With r²SCAN, we obtain for cesium osmium oxide (Cs5OsO6) (C2/m, No. 12) a mean combined spin moment of each Os atom and the polarization it induces of 1 μB. With r²SCAN+rVV10, we obtain for a small electron polaron in TeSe2 (R-3m, No. 166) (remark: no self-trapped carrier was found) a self-trapping energy of 0.00 eV. Calculations on rubidium silver chloride (RbAg5Cl8) (P-1, No. 2) with HSE06 yield a theoretical smallest valence-to-conduction band separation at the same k-point of 0.57 eV. Calculations on SbAsTe3 (C2/m) with HSE06 + spin-orbit coupling yield a 300 K conductivity-to-relaxation-time ratio (undoped) of 0.0034 ×10¹⁸ per Ω m s, a 600 K conductivity-to-relaxation-time ratio (undoped) of 0.27 ×10¹⁸ per Ω m s and a 900 K conductivity-to-relaxation-time ratio (undoped) of 1.5 ×10¹⁸ per Ω m s.